DFT results

compound  symmetry  system  theory  remark  result
Al2O6Sr3  I4/mmm  gap: HSE06, wavelength: 589, thickness: 500  r2SCAN with independent particles and HSE06's gap, where absorption reaches 1 per μm  by direct transitions alone, 0.98 eV above the indirect gap  E(α = 1 μm⁻¹) 4.63 eV
ordered CdTe0.875S0.125  F-43m  -  an independent-particle absorption spectrum (r2SCAN, shifted to HSE06's gap)  -  E(α = 1 μm⁻¹) 1.33 eV; long-wavelength birefringence in the independent-particle approximation 0.000; difference in optical absorption threshold between polarizations 0.00 eV; zero-frequency IPA refractive index n(0) 2.64; IPA optical dielectric constant 6.98; photovoltaic efficiency limit for an absorber thickness of 100 nm 16.4 %
TaSiO4  C2/m  -  r2SCAN with independent particles and G0W0's gap, where absorption reaches 1 per μm  by direct transitions alone, 0.52 eV above the indirect gap  E(α = 1 μm⁻¹) 2.01 eV
CaN6  Fddd  -  r2SCAN with independent particles and HSE06's gap, where absorption reaches 1 per μm  0.57 eV above the gap  E(α = 1 μm⁻¹) 5.35 eV
Al3Ca3N5  P-1  -  r2SCAN+rVV10 with independent particles and HSE06's gap, where absorption reaches 1 per μm  by direct transitions alone, 0.32 eV above the indirect gap  E(α = 1 μm⁻¹) 4.16 eV
Na2WO4  Fd-3m  gap: HSE06, wavelength: 589, thickness: 500  r2SCAN with independent particles and HSE06's gap, where absorption reaches 1 per μm  -  E(α = 1 μm⁻¹) 6.79 eV
La3O6Y  C2/m  gap: HSE06, wavelength: 420, thickness: 500  r2SCAN with independent particles and HSE06's gap, where absorption reaches 1 per μm  by direct transitions alone, 0.38 eV above the indirect gap  E(α = 1 μm⁻¹) 5.65 eV
Br5SiY  P2_1/m  -  r2SCAN with independent particles and HSE06's gap, where absorption reaches 1 per μm  -  E(α = 1 μm⁻¹) 2.55 eV